{"compound": "Li₃VO₄·8H₂O", "space_group": "Pc", "method": "DFT-HSE06", "computed bandgap energy [eV]": 5.7}
{"compound": "PbSeSnTe₃Zn₂", "space_group": "Pm", "system": "in the SnPbCd₂SeTe₃ lattice", "method": "DFT-PBEsol", "computed bandgap energy [eV]": 0.2}
{"compound": "Cd₄SSe₂Te", "space_group": "Pmm2", "system": "P = 2 GPa", "method": "DFT-r2SCAN", "computed bandgap energy [eV]": 1.0}
{"compound": "Ca₃Nb₄O₁₂Ta₂", "space_group": "Pmm2", "method": "DFT-HSE06", "computed bandgap energy [eV]": 2.0}